We ran r2SCAN meta-GGA on MoN2 (molybdenum dinitride) (Fd-3m, No. 227) (remark: doubtful) and found that its unit-cell volume (Z = 8) is 608.5 Å³.
When Sc2CoSiN4 (P-6m2) is calculated with PET-OMat-S (machine-learned potential), the unit-cell volume (Z = 1) is 92.39 Å³.
When NaI (Fm-3m) is calculated with RPBE, the unit-cell volume is 299.6 Å³ and the number of atoms in the cell is 8.
When ZrTiAs (P-62m, No. 189) is calculated with DFT (PBEsol), the unit-cell volume is 154.6 Å³, the number of formula units Z is 3 and the volume per atom is 17.18 Å³.
When Ge7Si (P3m1, No. 156) is calculated with MACE-MPA-0 (machine-learned potential), the unit-cell volume is 184.3 Å³ and the number of formula units Z is 1.
We ran SCAN on Cs2Au2HfSe4 (C222, No. 21) and found that its unit-cell volume (18 atoms) is 545.0 Å³ and its volume per atom is 30.28 Å³.
We ran MACE-MPA-0 (machine-learned potential) on InGa2N3 (Cm) and found that its unit-cell volume is 312.3 Å³ and its number of formula units Z is 4.
We ran DFT (PBEsol) on LuIn3 (Pm-3m, No. 221) and found that its unit-cell volume is 92.60 Å³ and its number of formula units Z is 1.
When Li7Lu3Cu2As6 (P-3m1, No. 164) is calculated with r2SCAN meta-GGA, the unit-cell volume (18 atoms) is 294.1 Å³.
When Mg3PdAu5Zn3 (Imm2, No. 44) is calculated with r2SCAN meta-GGA, the unit-cell volume (Z = 2) is 387.3 Å³.
We ran r2SCAN meta-GGA on Ag32Cu15Ge2O4(PO4)15 (P1, No. 1) and found that its unit-cell volume is 1646 Å³ and its number of formula units Z is 1.
When TiZrGe2Si2 (F222, No. 22) is calculated with r2SCAN+SOC, the unit-cell volume is 388.5 Å³ and the number of formula units Z is 4.
We ran WC on Mg2HgS2Te (Cm, No. 8) and found that its unit-cell volume (Z = 2) is 316.7 Å³.
When FeSbTe (P21/c, No. 14) is calculated with r2SCAN+rVV10, the unit-cell volume is 241.9 Å³, the number of formula units Z is 4 and the volume per atom is 20.16 Å³.
We ran r2SCAN+rVV10 on Li12Ag12Cu10Se3I32 (P2, No. 3) and found that its unit-cell volume (69 atoms) is 2258 Å³ and its volume per atom is 32.72 Å³.
When Cu2HgO4 (I41/a, No. 88) is calculated with r2SCAN+U+rVV10, the unit-cell volume is 306.0 Å³ and the number of formula units Z is 4.
We ran PET-OMat-S+D3(BJ) (machine-learned potential) on Hf3SeS5 (R3) and found that its unit-cell volume (hexagonal axes, 27 atoms) is 596.3 Å³.
We ran r2SCAN meta-GGA on Ta3Nb2Ru (Imma, No. 74) and found that its unit-cell volume is 410.6 Å³ and its number of formula units Z is 4.
When CaHfAg2Sn4 (P4/mmm, No. 123) is calculated with DFT (PBEsol), the unit-cell volume (8 atoms) is 175.1 Å³.
When Na2HgGe2S6 (Cc, No. 9) is calculated with r2SCAN meta-GGA, the unit-cell volume is 1076 Å³ and the number of formula units Z is 4.
We ran r2SCAN meta-GGA on LuCuSe2 (C2/m) and found that its unit-cell volume is 356.1 Å³ and its number of formula units Z is 4.
When Cs2LiRhF6 (P-3m1, No. 164) is calculated with DFT (PBEsol), the unit-cell volume is 168.9 Å³ and the number of formula units Z is 1.
When LiScSTe (Cc, No. 9) is calculated with SevenNet-l3i5 (machine-learned potential), the unit-cell volume (Z = 4) is 454.5 Å³.
When PbCuAsS3 (Pmn21, No. 31) is calculated with r2SCAN+rVV10, the unit-cell volume is 540.0 Å³, the number of atoms in the cell is 24 and the volume per atom is 22.50 Å³.
We ran r2SCAN+D3(BJ)-ATM on ScAlO3 (scandium aluminate) (R3c, No. 161) and found that its unit-cell volume (hexagonal axes) is 290.6 Å³ and its number of atoms in the cell is 30.
When NiCu4 (R-3m) is calculated with DFT (PBEsol), the unit-cell volume (hexagonal axes) is 165.7 Å³ and the number of formula units Z is 3.
We ran DFT (PBEsol) on Y3N2 (R-3m, No. 166) and found that its unit-cell volume (hexagonal axes, 15 atoms) is 270.2 Å³ and its volume per atom is 18.01 Å³.
We ran rev-vdW-DF2 on Sn3GeO4 (Cm, No. 8) and found that its unit-cell volume is 274.7 Å³, its number of formula units Z is 2 and its volume per atom is 17.17 Å³.
We ran r2SCAN meta-GGA on Na2S (sodium sulphide) (P63/mmc, No. 194) and found that its unit-cell volume is 120.6 Å³ and its number of atoms in the cell is 6.
When Hf3MoN4 (Cmmm, No. 65) is calculated with r2SCAN+D3(BJ)-ATM, the unit-cell volume is 179.3 Å³, the number of formula units Z is 2 and the volume per atom is 11.21 Å³.
We ran BEEF-vdW on BeZnO2 (I-42d, No. 122) and found that its unit-cell volume (Z = 4) is 150.7 Å³ and its volume per atom is 9.418 Å³.
When PbClBr (P4/nmm) is calculated with PET-MAD-S 1.6 (machine-learned potential), the unit-cell volume is 185.3 Å³, the number of formula units Z is 2 and the volume per atom is 30.88 Å³.